K2TeS2 [Cmc21]; r²SCAN; theoretical band gap: 1.27 eV